compound, space group, functional, remark, result
Cu3Fe5O12, Im-3, r2SCAN+U, -, unit-cell volume (Z = 2) 391.6 Å³
cubic cesium germanium iodide, Pm-3m, DFT (PBEsol), -, volume of the unit cell (Z = 1) 202.4 Å³
ScZrAu2, P4/mmm, DFT (r2SCAN), -, volume of the conventional unit cell (4 atoms) 78.40 Å³
RbY2AgSe4, Cmcm, r2SCAN+rVV10, -, unit cell volume (32 atoms) 868.2 Å³
CaScTaCu2, I-4m2, optB88-vdW, doubtful: it relaxed to a cell whose proportions differ from the given one's by over 8%, volume of the conventional unit cell (Z = 2) 201.6 Å³; volume per atom 20.16 Å³
fergusonite holmium niobate, -, DFT (r2SCAN), -, volume of the conventional unit cell (Z = 4) 290.6 Å³
WCo3GeSi3, R3, DFT (PBE), -, unit cell volume (hexagonal axes) 300.4 Å³; number of formula units Z 3
MgHg7O8, P3m1, SevenNet-0 (machine-learned potential), -, cell volume V 281.6 Å³; number of formula units Z 1; volume per atom 17.60 Å³